First-principles data

According to r2SCAN+rVV10, Fm-3m Al(110) on Pbam PbZrO3(001) has a shortest distance across of 1.86 Å and an interface dipole of 1.87 eV.